SmCoGa2 in Cmmm; r²SCAN; mean Co spin magnetic moment including the spin polarization it induces: 1.07 μ_B
Ca2NiAsO6 in P21/m; r²SCAN+U; mean Ni spin magnetic moment including the spin polarization it induces: 1 μ_B
Sr2YCo2GaO7 in Ima2; r²SCAN; mean Co spin magnetic moment including the spin polarization it induces: 2.84 μ_B
Na3SmMn3O3(AsO4)3 in P6_3/m; r²SCAN+U; mean Mn spin magnetic moment including the spin polarization it induces: 4 μ_B
double perovskite Sr2CeIrO6; r²SCAN; mean Ir spin magnetic moment including the spin polarization it induces: 0.99 μ_B
Ca2Ir2O7 in Fd-3m; r²SCAN; mean Ir spin magnetic moment including the spin polarization it induces: 0.43 μ_B
Na2Ni2RuO6 in C2/m; r²SCAN; mean Ni spin magnetic moment including the spin polarization it induces: 1.34 μ_B; mean Ru spin magnetic moment including the spin polarization it induces: 2.68 μ_B
LiEu2(CN2)Br3 in Fd-3m; r²SCAN+U; mean Eu spin magnetic moment including the spin polarization it induces: 6.98 μ_B
CaMn(SeO4)2 in I-4m2; r²SCAN+U; mean Mn spin magnetic moment including the spin polarization it induces: 5 μ_B
BaPdIrO6 in P312; r²SCAN; mean Ir spin magnetic moment including the spin polarization it induces: 3 μ_B
AgFe(SeO4)2 in C2/m; r²SCAN+U; mean Fe spin magnetic moment including the spin polarization it induces: 5 μ_B
SnVCl6 in P-31c; r²SCAN+U+rVV10; mean V spin magnetic moment including the spin polarization it induces: 3 μ_B
GdYV2O8 in I-4m2; r²SCAN; mean Gd spin magnetic moment including the spin polarization it induces: 7 μ_B
MgCrRh6 in P4/mmm; r²SCAN; mean Cr spin magnetic moment including the spin polarization it induces: 1.75 μ_B
chromium(III) fluoride in P4/mbm; r²SCAN+U; mean Cr spin magnetic moment including the spin polarization it induces: 3 μ_B
FeMoF5 in C2/c; r²SCAN+U; mean Fe spin magnetic moment including the spin polarization it induces: 4 μ_B; mean Mo spin magnetic moment including the spin polarization it induces: 3 μ_B
Ca2MgFeSi4O12 in C2; r²SCAN+U; mean Fe spin magnetic moment including the spin polarization it induces: 4 μ_B
Cu2MnSnTe2S2 in C2; r²SCAN; mean Mn spin magnetic moment including the spin polarization it induces: 5 μ_B